Within r²SCAN with spin-orbit coupling, Cs2AgNbS4 in I-4 is found to have a VBM spin splitting (r2SCAN) of 17 meV, a r²SCAN spin-splitting energy ΔE at the CBM of 1 meV, a Rashba parameter at the conduction band minimum (r2SCAN) of 0.04 eV Å and a valence-band-edge valley splitting calculated with r²SCAN of 17 meV. Within PBEsol with the coupling to phonons, LiMgPtAl in F-43m is found to have a Sommerfeld coefficient of 4.00 mJ/(mol K²). A15 Nb3Ga was studied in r2SCAN meta-GGA, where its density equals 8.405 g cm⁻³, its avg. NN distance rNN equals 2.658 Å, its cell length a equals 5.164 Å and its Ga-site bond length averaged over the 12 nearest neighbours equals 2.887 Å. When Nb3Ga (Pm-3n) is measured, a = 5.17 Å (arc-melted, annealed). Within r2SCAN meta-GGA, CsLi3Cl4 in I-4m2 (remark: without LO-TO splitting) is found to have a highest phonon wavenumber at q = 0 (without LO–TO splitting) of 405 cm^-1.